DFT results

monoclinic Fe2Ni5Ir2 (#12) was studied in r2SCAN, where its net magnetic moment per formula unit equals 10.81 μB. Within r2SCAN, tetragonal Mn2Zr2CSn2 (#139) (remark: another spin order may be lower) is found to have a net magnetic moment per formula unit of 7.35 μB. Within PBE, monoclinic Mn2SiGe (#4) is found to have a net magnetic moment per formula unit of 2.01 μB. Within r²SCAN+U, Mn3O2F4 (P42/mnm) is found to have a net magnetic moment per formula unit of 0.00 μB. L12 Fe3Ni was studied in PBEsol, where its net magnetic moment per formula unit equals 8.16 μB. Within r2SCAN, trigonal Li3O (#164) is found to have a net magnetic moment per formula unit of 0.00 μB. TiVSi4 (F222) was studied in PBEsol, where its net magnetic moment per formula unit equals 0.00 μB. monoclinic Tl2Sn2S5 (#15) was studied in r²SCAN+rVV10, where its net magnetic moment per formula unit equals 0.00 μB.